BaIn2O4 (space group Pnma), holes | r²SCAN+SOC | S at carrier concentration 1e+18 cm⁻³ and T = 300 K: 777 μV/K | S at carrier concentration 1e+19 cm⁻³ and T = 300 K: 578 μV/K | S at carrier concentration 1e+20 cm⁻³ and T = 300 K: 380 μV/K | S at carrier concentration 1e+21 cm⁻³ and T = 300 K: 184 μV/K
cubic copper(I) oxide (Cu2O) (space group Fd-3m), holes | HSE06+SOC | S at carrier concentration 1e+18 cm⁻³ and T = 300 K: 537 μV/K | S at carrier concentration 1e+19 cm⁻³ and T = 300 K: 340 μV/K | S at carrier concentration 1e+20 cm⁻³ and T = 300 K: 162 μV/K | S at carrier concentration 1e+21 cm⁻³ and T = 300 K: 78 μV/K
calcite-type aluminum orthoborate, holes | HSE06+SOC | S at carrier concentration 1e+18 cm⁻³ and T = 300 K: 654 μV/K | S at carrier concentration 1e+19 cm⁻³ and T = 300 K: 456 μV/K | S at carrier concentration 1e+20 cm⁻³ and T = 300 K: 262 μV/K | S at carrier concentration 1e+21 cm⁻³ and T = 300 K: 100 μV/K
orthorhombic Ca3O7Sn2 (space group Cmc2_1), holes | r²SCAN+SOC (remark: The holes are so heavy that they may hop rather than move in bands, which the calculation assumes) | S at carrier concentration 1e+18 cm⁻³ and T = 300 K: 789 μV/K | S at carrier concentration 1e+19 cm⁻³ and T = 300 K: 590 μV/K | S at carrier concentration 1e+20 cm⁻³ and T = 300 K: 392 μV/K | S at carrier concentration 1e+21 cm⁻³ and T = 300 K: 197 μV/K
wurtzite zinc telluride, electrons | HSE06+SOC | S at carrier concentration 1e+18 cm⁻³ and T = 300 K: -234 μV/K | S at carrier concentration 1e+19 cm⁻³ and T = 300 K: -100 μV/K | S at carrier concentration 1e+20 cm⁻³ and T = 300 K: -60 μV/K
trigonal Al2BaO8Ti2 (space group P-3), holes | HSE06+SOC | S at carrier concentration 1e+18 cm⁻³ and T = 300 K: 782 μV/K | S at carrier concentration 1e+19 cm⁻³ and T = 300 K: 584 μV/K | S at carrier concentration 1e+20 cm⁻³ and T = 300 K: 386 μV/K | S at carrier concentration 1e+21 cm⁻³ and T = 300 K: 194 μV/K
hexagonal molybdenum ditelluride (MoTe2) (space group P-6m2), electrons | r²SCAN+SOC (remark: The undoped crystal's own electrons and holes change the coefficient by 10 μV/K or more up to 10¹⁹ per cm³ at 900 K, and the second set's often at heavier doping and lower temperature too. Those values hang on the gap, and on giving electrons and holes the same relaxation time. r2SCAN usually makes a gap too narrow. HSE06 gives these bands a gap of 1.17 eV) | S at carrier concentration 1e+18 cm⁻³ and T = 300 K: -638 μV/K | S at carrier concentration 1e+19 cm⁻³ and T = 300 K: -440 μV/K | S at carrier concentration 1e+20 cm⁻³ and T = 300 K: -245 μV/K | S at carrier concentration 1e+21 cm⁻³ and T = 300 K: -84 μV/K
monoclinic tantalum tetrachloride (TaCl4) (space group C2/m), holes | r²SCAN+SOC (remark: The undoped crystal's own electrons and holes change the coefficient by 10 μV/K or more up to 10¹⁹ per cm³ at 900 K, and the second set's often at heavier doping and lower temperature too. Those values, of which some even have their sign reversed, hang on the gap, and on giving electrons and holes the same relaxation time. r2SCAN usually makes a gap too narrow. HSE06 gives these bands a gap of 2.09 eV; The holes are so heavy that they may hop rather than move in bands, which the calculation assumes) | S at carrier concentration 1e+18 cm⁻³ and T = 300 K: 776 μV/K | S at carrier concentration 1e+19 cm⁻³ and T = 300 K: 578 μV/K | S at carrier concentration 1e+20 cm⁻³ and T = 300 K: 379 μV/K | S at carrier concentration 1e+21 cm⁻³ and T = 300 K: 171 μV/K
ZnGaAlTe4 (space group I-4), holes | HSE06+SOC | S at carrier concentration 1e+18 cm⁻³ and T = 300 K: 480 μV/K | S at carrier concentration 1e+19 cm⁻³ and T = 300 K: 285 μV/K | S at carrier concentration 1e+20 cm⁻³ and T = 300 K: 115 μV/K | S at carrier concentration 1e+21 cm⁻³ and T = 300 K: 35 μV/K
HgCdOSe (space group Pca21), electrons | HSE06+SOC | S at carrier concentration 1e+18 cm⁻³ and T = 300 K: -127 μV/K | S at carrier concentration 1e+19 cm⁻³ and T = 300 K: -47 μV/K
orthorhombic Bi6Ca4O13 (space group Amm2), holes | r²SCAN+SOC | S at carrier concentration 1e+18 cm⁻³ and T = 300 K: 566 μV/K | S at carrier concentration 1e+19 cm⁻³ and T = 300 K: 370 μV/K | S at carrier concentration 1e+20 cm⁻³ and T = 300 K: 195 μV/K | S at carrier concentration 1e+21 cm⁻³ and T = 300 K: 84 μV/K
Ag5BiF8 (space group I-4m2), electrons | HSE06+SOC | S at carrier concentration 1e+18 cm⁻³ and T = 300 K: -588 μV/K | S at carrier concentration 1e+19 cm⁻³ and T = 300 K: -390 μV/K | S at carrier concentration 1e+20 cm⁻³ and T = 300 K: -196 μV/K | S at carrier concentration 1e+21 cm⁻³ and T = 300 K: -47 μV/K
orthorhombic strontium hafnate (space group Pnma), electrons | r²SCAN+SOC | S at carrier concentration 1e+18 cm⁻³ and T = 300 K: -499 μV/K | S at carrier concentration 1e+19 cm⁻³ and T = 300 K: -306 μV/K | S at carrier concentration 1e+20 cm⁻³ and T = 300 K: -140 μV/K | S at carrier concentration 1e+21 cm⁻³ and T = 300 K: -48 μV/K
monoclinic ordered Sc2Te2.5S0.5 (space group C2/m), holes | r²SCAN+SOC (remark: The undoped crystal's own electrons and holes change the coefficient by 10 μV/K or more up to 10²¹ per cm³ at 300 K, up to 10²¹ at 600 K and up to 10²¹ at 900 K, and the second set's often at heavier doping and lower temperature too. Those values, of which some even have their sign reversed, hang on the overlap, and on giving electrons and holes the same relaxation time. r2SCAN can close a real gap) | S at carrier concentration 1e+18 cm⁻³ and T = 300 K: 11 μV/K | S at carrier concentration 1e+19 cm⁻³ and T = 300 K: 11 μV/K | S at carrier concentration 1e+20 cm⁻³ and T = 300 K: 11 μV/K | S at carrier concentration 1e+21 cm⁻³ and T = 300 K: 11 μV/K
tetragonal GeHfTe (space group P4/nmm), electrons | HSE06+SOC | S at carrier concentration 1e+20 cm⁻³ and T = 300 K: -2 μV/K | S at carrier concentration 1e+21 cm⁻³ and T = 300 K: 1 μV/K
rhombohedral KS2Tb (space group R-3m), electrons | r²SCAN+SOC | S at carrier concentration 1e+18 cm⁻³ and T = 300 K: -535 μV/K | S at carrier concentration 1e+19 cm⁻³ and T = 300 K: -339 μV/K | S at carrier concentration 1e+20 cm⁻³ and T = 300 K: -156 μV/K | S at carrier concentration 1e+21 cm⁻³ and T = 300 K: -43 μV/K